Simulation summary

At the PET-OMat-S (machine-learned potential) level, Fe2Ni9Cu (P4/mmm) (remark: without LO-TO splitting) shows a highest zone-center phonon frequency of 284 cm-1. At the r²SCAN level, Cu4AuAl (C2/m) shows a reflectance (450 nm) of 50 %, a reflectance (550 nm) of 62 %, a reflectance (633 nm) of 80 % and a reflectance (650 nm) of 82 %. According to r²SCAN, Ga2Zn2YLa (P3m1, trigonal) has a plasma frequency of 2.14 eV, a rms Fermi velocity of 5.14 ×10⁵ m/s, a resistivity times mean free path of 58.8 ×10⁻¹⁶ Ω m², a lowest plasma frequency of 1.13 eV, a highest plasma frequency of 2.49 eV and a resistivity times mean free path along best axis of 44.8 ×10⁻¹⁶ Ω m². According to r²SCAN, TiAl4O8 (C2/m, monoclinic) has a volume of 10 Å³/atom.